r²SCAN predicts that Fe7Al (I4/mmm) has a unit cell volume (16 atoms) of 189.8 Å³.
r²SCAN gives gadolinium sesquisulfide (I-42d) a conventional cell volume of 1781 Å³ and a number of atoms in the cell of 80.
MACE-MPA-0 (machine-learned potential) gives LaIn2BiSe4 (P2/m) a unit cell volume of 251.8 Å³, a number of formula units Z of 1 and a volume per atom of 31.47 Å³.
r2SCAN+D3(BJ) predicts that Hg3Bi2S2Cl8 (C2/m) has a conventional cell volume of 799.4 Å³, a number of atoms in the cell of 30 and a volume per atom of 26.65 Å³.
HSE gives europium hexaboride (Pm-3m) a volume of the unit cell (7 atoms) of 72.38 Å³.
HSE06+D3 predicts that Au4InSb4P8F47 (P1) has a unit cell volume of 1073 Å³, a number of formula units Z of 1 and a volume per atom of 16.76 Å³.
r²SCAN gives B11C12N9 (Fmm2) a conventional cell volume (256 atoms) of 2432 Å³.
r²SCAN predicts that InAsO3 (R3m) has a unit cell volume (hexagonal axes) of 234.4 Å³ and a number of formula units Z of 3.
PET-OMAD-S (machine-learned potential) predicts that Ca3Cd2Hg (P-3m1) has a volume of the unit cell of 158.1 Å³ and a number of formula units Z of 1.
r2SCAN+rVV10 gives BaAm2S4 (Pnma) a volume of the conventional unit cell (28 atoms) of 735.3 Å³ and a volume per atom of 26.26 Å³.
r²SCAN gives tetragonal spinel copper(II) chromite a unit cell volume (28 atoms) of 281.4 Å³.
r2SCAN+rVV10 predicts that Hf2ZrS4Te2 (P3m1) has a cell volume V (Z = 1) of 226.3 Å³.
PBE0 predicts that potassium cyanide (I4mm) has a unit-cell volume of 137.4 Å³ and a number of atoms in the cell of 6.
r²SCAN predicts that Ti12Al3Sb (Pmmm) has a volume of the conventional unit cell of 277.6 Å³ and a number of formula units Z of 1.
GGA-PBEsol predicts that Hf2NbAg (P4/mmm) has a unit cell volume (Z = 1) of 76.71 Å³.
LAK predicts that GeSiS2Se2 (C2) has a cell volume of 310.7 Å³, a number of atoms in the cell of 12 and a volume per atom of 25.89 Å³.
non-SCC DFTB (tight binding) gives SiO2 (C2) a conventional cell volume of 388.9 Å³, a number of formula units Z of 8 and a volume per atom of 16.20 Å³.
r²SCAN gives Ta2MnOs (Fm-3m) a conventional cell volume of 243.7 Å³, a number of atoms in the cell of 16 and a volume per atom of 15.23 Å³.
SevenNet-0 (machine-learned potential) gives Pb3In2O5Se (P4/mmm) a unit cell volume (Z = 1) of 199.9 Å³.
r2SCAN+D3(BJ) gives Li2HfI6 (P-31m) a unit-cell volume (9 atoms) of 307.3 Å³.
HSE predicts that MgCdO2 (R-3m) has a cell volume V (hexagonal axes) of 133.9 Å³ and a number of atoms in the cell of 12.
MACE-MPA-0 (machine-learned potential) predicts that Hf2ZrNb3N6 (P3m1) has a cell volume (12 atoms) of 137.0 Å³.
HSEsol predicts that RbTaS3 (P63/mmc) has a cell volume V (10 atoms) of 253.6 Å³.
GGA-PBE predicts that VMnBe4 (F-43m) has a unit cell volume of 216.7 Å³, a number of atoms in the cell of 24 and a volume per atom of 9.030 Å³.